r²SCAN predicts that intermetallic Mg2RhAu [Fm-3m] has a unit cell volume (Z = 4) of 253.0 Å³ and a volume per atom of 15.81 Å³.
r²SCAN predicts that intermetallic Fe6NiAu [I4/mmm] has a unit cell volume (Z = 2) of 201.0 Å³.
r2SCAN+D3(BJ) gives cadmium dibromide (CdBr2) [R-3m] a conventional cell volume (hexagonal axes, Z = 6) of 521.3 Å³.
GGA-PBEsol predicts that Ga3SbNAs3 [Amm2] has a volume of the unit cell (Z = 2) of 335.2 Å³ and a volume per atom of 20.95 Å³.
r²SCAN predicts that Ge2SeS3 [Pc] has a cell volume of 303.7 Å³ and a number of formula units Z of 2.
PET-MAD-S 1.6 (machine-learned potential) gives 15R-ZnS [R3m] a unit-cell volume (hexagonal axes, Z = 15) of 587.9 Å³ and a volume per atom of 19.60 Å³.
GGA-PBEsol predicts that intermetallic Ba5AuZn4 [P4/mmm] has a unit cell volume (Z = 1) of 313.1 Å³ and a volume per atom of 31.31 Å³.
r²SCAN predicts that MoBeB [P-6m2] has a cell volume V (3 atoms) of 27.81 Å³ and a volume per atom of 9.270 Å³.
PBE+D3(BJ) predicts that Al2NP [R3m] has a unit cell volume (hexagonal axes) of 180.4 Å³, a number of formula units Z of 3 and a volume per atom of 15.03 Å³.
Stillinger-Weber (force field) predicts that CdZnS2 (cadmium zinc sulfide) [R3m] has a volume of the conventional unit cell (hexagonal axes) of 265.9 Å³, a number of formula units Z of 3 and a volume per atom of 22.16 Å³.
r2SCAN+U gives LiNiAl2O4 (lithium nickel aluminum oxide) [C2/m] a cell volume V of 285.8 Å³ and a number of atoms in the cell of 32.
r²SCAN gives CuGe4Se3Te2 [I4mm] a unit cell volume (Z = 2) of 464.8 Å³.
GGA-PBEsol gives InBiO2 (indium bismuth oxide) [R-3m] a cell volume (hexagonal axes, Z = 3) of 199.9 Å³.
MACE-MPA-0 (machine-learned potential) predicts that SnHfSiGeO7 [P1] has a cell volume of 149.4 Å³ and a number of atoms in the cell of 11.
DFT-LDA predicts that elemental selenium (Se) [R-3] has a unit cell volume (hexagonal axes) of 445.1 Å³, a number of atoms in the cell of 18 and a volume per atom of 24.73 Å³.
GGA-PBEsol predicts that Ba2ZrSnO6 (barium zirconium tin oxide) [P4/mmm] has a unit cell volume (10 atoms) of 144.3 Å³.
r2SCAN+rVV10 predicts that CsInSiS4 [C2] has a unit cell volume (Z = 2) of 421.5 Å³.
PET-MAD-S 1.6 (machine-learned potential) predicts that intermetallic BaPtPb [P-6m2] has a unit cell volume of 93.07 Å³ and a number of atoms in the cell of 3.
PBE+D3(BJ) predicts that ReMo3S4Se4 [Pm] has a unit cell volume (Z = 1) of 220.4 Å³.
r2SCAN+D3(BJ) gives ScBr2Cl [Pm] a unit cell volume of 241.4 Å³, a number of atoms in the cell of 8 and a volume per atom of 30.18 Å³.
GGA-PBE gives intermetallic MnRh [Pm-3m] a cell volume of 28.12 Å³ and a number of formula units Z of 1.
PET-OMAD-S (machine-learned potential) gives lanthanum aluminum oxide (LaAlO3) [P2_1/m] (remark: doubtful: it relaxed to a cell whose proportions differ from the given one's by over 8%) a unit cell volume of 146.7 Å³ and a number of formula units Z of 2.
PET-OMAD-S (machine-learned potential) gives AlB2As2Sb [Imm2] a unit cell volume of 211.7 Å³, a number of atoms in the cell of 12 and a volume per atom of 17.64 Å³.
PET-OMat-S (machine-learned potential) gives orthorhombic perovskite YbVO3 a unit-cell volume (20 atoms) of 226.1 Å³.